Calculated properties

Crystal	Symmetry	Functional	Unit cell volume [Å³]	Number of atoms in the cell	Volume per atom [Å³]
Nb3Ir	Pm-3n	GGA-PBE	137.1	8	17.13